Simulation summary

r2SCAN run on ε-indium sulphide finished: rms vibrational amplitude of indium along a single axis at T = 0 K = 0.041 Å, rms vibrational amplitude of sulfur along a single axis at T = 0 K = 0.051 Å
r2SCAN+rVV10 run on C4H4CoN2O6V2 (C2/c) finished: rms vibrational amplitude of cobalt along a single axis at T = 0 K = 0.043 Å, rms vibrational amplitude of vanadium along a single axis at T = 0 K = 0.038 Å, rms vibrational amplitude of carbon along a single axis at T = 0 K = 0.067 Å, rms vibrational amplitude of oxygen along a single axis at T = 0 K = 0.062 Å, rms vibrational amplitude of nitrogen along a single axis at T = 0 K = 0.061 Å, rms vibrational amplitude of hydrogen along a single axis at T = 0 K = 0.140 Å
r2SCAN run on Ca2InRhO6 (P21/c) finished: rms vibrational amplitude of calcium along a single axis at T = 0 K = 0.049 Å, rms vibrational amplitude of indium along a single axis at T = 0 K = 0.033 Å, rms vibrational amplitude of rhodium along a single axis at T = 0 K = 0.030 Å, rms vibrational amplitude of oxygen along a single axis at T = 0 K = 0.058 Å
r2SCAN run on MgB4O7 (Cmcm) finished: rms vibrational amplitude of magnesium along a single axis at T = 0 K = 0.049 Å, rms vibrational amplitude of boron along a single axis at T = 0 K = 0.048 Å, rms vibrational amplitude of oxygen along a single axis at T = 0 K = 0.047 Å
r2SCAN+rVV10 run on SrLa2Se4 (Fd-3m) finished: rms vibrational amplitude of strontium along a single axis at T = 0 K = 0.048 Å, rms vibrational amplitude of lanthanum along a single axis at T = 0 K = 0.041 Å, rms vibrational amplitude of selenium along a single axis at T = 0 K = 0.048 Å